{"formula": "H₅RuY", "sg": "Immm", "xc": "DFT (r2SCAN)", "b-axis hole mass m_h,b [m₀]": 0.99, "m_h* (∥ c) [m₀]": 1.6, "a-axis hole mass m_h,a [m₀]": 2.5}
{"formula": "S₅Sm₂U", "sg": "Pnma", "xc": "DFT (r2SCAN)", "b-axis hole mass m_h,b [m₀]": 1.1, "m_h* (∥ c) [m₀]": 7.0, "a-axis hole mass m_h,a [m₀]": 30}
{"formula": "Ag₂ErGdS₄", "sg": "Cmm2", "xc": "DFT (r2SCAN)", "m_h* (∥ c) [m₀]": 0.70, "a-axis hole mass m_h,a [m₀]": 0.71, "b-axis hole mass m_h,b [m₀]": 0.74}
{"formula": "Cs₂LiSb₂Sc", "sg": "Ibam", "xc": "r2SCAN+rVV10", "a-axis hole mass m_h,a [m₀]": 0.50, "m_h* (∥ c) [m₀]": 0.68, "b-axis hole mass m_h,b [m₀]": 22}
{"formula": "O₆PdSrTe", "sg": "P312", "xc": "DFT (r2SCAN)", "m_h (∥ ab) [m₀]": 5.6, "m_h* (∥ c) [m₀]": 4.1}
{"formula": "Br₅Ca₅Ga", "sg": "C2/m", "xc": "r2SCAN+rVV10", "b-axis hole mass m_h,b [m₀]": 1.0, "m_h* (13° from a*) [m₀]": 1.6, "effective mass of holes at 13° to the c-axis [m₀]": 2.3}
{"formula": "KMnO₈Sn₃", "sg": "Cm", "xc": "r2SCAN+U", "b-axis hole mass m_h,b [m₀]": 0.62}
{"formula": "Lu5Re2O12", "sg": "C2/m", "xc": "DFT (r2SCAN)", "b-axis hole mass m_h,b [m₀]": 0.71, "hole effective mass at 4° from the a axis [m₀]": 9.2, "hole mass 4° off the ab-plane normal [m₀]": 46}